[r2SCAN+U] V2RuO5 in Pc, monoclinic: maximum local magnetic moment = 1.45 Bohr magnetons, saturation magnetization = 0.42 T, energetic preference for ferromagnetism over the lowest-lying alternative ordering = 4 meV per magnetic atom
[r2SCAN] CuMn3Ba2Sb3Te in P4/nmm, tetragonal: maximum local magnetic moment = 4.14 Bohr magnetons, saturation magnetization = 0.00 T, energetic preference for ferromagnetism over the lowest-lying alternative ordering = -316 meV per magnetic atom
[r2SCAN+U] WIrO6 in R-3, rhombohedral: maximum local magnetic moment = 0.63 Bohr magnetons, saturation magnetization = 0.00 T, magnitude of the spin polarisation of the Fermi-level density of states = 0.00 %, energetic preference for ferromagnetism over the lowest-lying alternative ordering = -83 meV per magnetic atom
[r2SCAN] Mn4YLaSi4 in P4/mmm, tetragonal: maximum local magnetic moment = 3.39 Bohr magnetons, saturation magnetization = 0.00 T, magnitude of the spin polarisation of the Fermi-level density of states = 0.00 %, energetic preference for ferromagnetism over the lowest-lying alternative ordering = -106 meV per magnetic atom